With r²SCAN, we obtain for the (100) surface of cubic BAs (space group F-43m) (ending in half a plane of As over B) a WF of 5.0 eV.
Calculations on the (110) TiFe2B4 surface (space group Immm, No. 71) with r²SCAN yield a WF of 4.6 eV.
With r²SCAN, we obtain for the (10-12) Hf5Si3B surface (space group P6_3/mcm, No. 193) a WF of 4.0 eV.
Calculations on the (100) LaIrGe2Si surface (space group I4mm, No. 107) (8.8 Å thick) with MS0 yield a WF of 4.2 eV.
With r²SCAN, we obtain for the (10-10) Sc2Pt4GaAl surface (space group P-3m1, No. 164) (terminated by a half-occupied layer of GaAl, with ScPt2 beneath) a WF of 4.1 eV.
With r²SCAN, we obtain for the (100) Hf6Co16Si7 surface (space group Fm-3m, No. 225) (terminated by 4 Co, with Hf beneath) a WF of 4.1 eV.
Calculations on the (110) Sc4AsSe4 surface (space group I4/m, No. 87) (Se-terminated, with Sc and Se beneath) with r²SCAN yield a WF of 3.7 eV.
Calculations on the (100) Ce2IrIn8 surface (space group P4/mmm, No. 123) (Ce2IrIn3-terminated, with 5 In beneath) with r²SCAN yield a WF of 3.5 eV.
With r²SCAN, we obtain for the (001) surface of CoGaGe (space group P4/nmm) (10.9 Å film) a WF of 4.6 eV.
Calculations on the (001) Sr3Zn2In4 surface (space group C2/m, No. 12) (In-terminated, with Zn beneath) with r²SCAN yield a WF of 2.9 eV.
Calculations on the (100) surface of Ca8Ga2Al (space group C2/m) (ending in half a plane of Ca over Ca and Ga) with r²SCAN yield a WF of 2.7 eV.
Calculations on the (10-12) surface of YAuSn (space group P63mc) (ending in half a plane of Au over Sn) with r²SCAN yield a WF of 3.6 eV.